Simulation summary

* TiVF$_{6}$ (R$\bar{3}$), T/K = 300: r2SCAN+U lattice thermal conductivity (a) 5.6 W/(m K), lattice thermal conductivity (b) 5.6 W/(m K), lattice thermal conductivity (c) 7.9 W/(m K)
* Ni$_{3}$InAs (Pmmn): DFT-r2SCAN volume 14 Å³ per atom
* Pb(SCN)2 (C2/c): r2SCAN+rVV10 bulk modulus 33 GPa
* ordered Mg$_{0.75}$Hg$_{0.25}$Se (P$\bar{4}$3m): r2SCAN+rVV10 mean electron effective mass 0.18 electron masses